r²SCAN predicts that ZnTi3N2 (space group #194) has a nearest neighbours (Ti–N) of 2.03 Å and a nearest neighbours (Zn–Ti) of 2.80 Å. HSE06 gives Pb2SiGe3 (space group #44) (fixed Sn2SiGe3 cell) a density of states within about 0.2 eV of the Fermi level of 0.114 states/eV per atom.